DFT results

ZrCuPb$_2$ intermetallic in P4/nmm / PBE / unit cell volume 177.1 Å³ / number of formula units Z 2
W3Ta4 in R3m / PBEsol / unit cell volume (hexagonal axes, 21 atoms) 362.3 Å³ / volume per atom 17.25 Å³
Zn4SiS6 in Cc / r²SCAN / unit cell volume (44 atoms) 867.7 Å³ / volume per atom 19.72 Å³
titanium palladium germanide TiPdGe in P$\bar{6}$2m / PBEsol / unit cell volume 137.2 Å³ / number of atoms in the cell 9
Ni$_3$Rh intermetallic in Pm$\bar{3}$m / PBEsol / unit cell volume 45.22 Å³ / number of formula units Z 1
InGaAl2N4 in P-42m / PET-OMAD-S (machine-learned potential) / unit cell volume 94.83 Å³ / number of formula units Z 1
Ag$_2$AuTlTiO$_4$ in P$\bar{4}$2m / HSE06 / unit cell volume (Z = 1) 184.6 Å³ / volume per atom 20.51 Å³
SrYPd2 in P21/m / r²SCAN+rVV10 / unit cell volume (Z = 2) 194.7 Å³
Sc6InN7 in Immm / r²SCAN / unit cell volume 323.7 Å³ / number of formula units Z 2
cadmium silicide CdSi in Cmcm / PBEsol / unit cell volume (8 atoms) 173.1 Å³
In4GaP2As3 in R3m / PBE / unit cell volume (hexagonal axes, 30 atoms) 825.9 Å³
Zn2WO4 in C2/c / r²SCAN+U / unit cell volume 374.6 Å³ / number of formula units Z 4
FeNiO2 in P4/mmm / PBE / unit cell volume (4 atoms) 39.09 Å³
LiPdGa$_2$ intermetallic in Fm$\bar{3}$m / PBEsol / unit cell volume (16 atoms) 226.4 Å³
cesium vanadium antimonide CsVSb in P4/nmm / PBEsol / unit cell volume (Z = 2) 215.8 Å³ / volume per atom 35.97 Å³
In4Ni4Bi3Sb in P-43m / r²SCAN / unit cell volume 255.7 Å³ / number of atoms in the cell 12 / volume per atom 21.31 Å³
indium gallium arsenide InGaAs$_2$ in Pna2$_1$ / r²SCAN / unit cell volume 407.2 Å³ / number of atoms in the cell 16 / volume per atom 25.45 Å³
GaRu$_2$Al intermetallic in Fm$\bar{3}$m / LDA / unit cell volume 209.1 Å³ / number of formula units Z 4
Y$_5$Pb$_3$ intermetallic in P6$_3$/mcm / MACE-MPA-0 (a learned potential that was trained on PBE), at its own relaxed structure and not DFT's / unit cell volume (Z = 2) 473.9 Å³
NbCr3 in Immm / MACE-MPA-0 (machine-learned potential) / unit cell volume 108.5 Å³ / number of formula units Z 2
platinum nickel silicide PtNiSi in F$\bar{4}$3m / PBE / unit cell volume 171.1 Å³ / number of atoms in the cell 12 / volume per atom 14.26 Å³
barium calcium germanide BaCa$_3$Ge$_8$ in R32 / PET-MAD-S 1.6 (machine-learned potential) / unit cell volume (hexagonal axes) 894.4 Å³ / number of atoms in the cell 36
Si$_3$CO$_8$ in C2 / r²SCAN / unit cell volume 276.5 Å³ / number of formula units Z 2
Sr2CuF6 in I4/mmm / r²SCAN+U / unit cell volume 241.4 Å³ / number of formula units Z 2 / volume per atom 13.41 Å³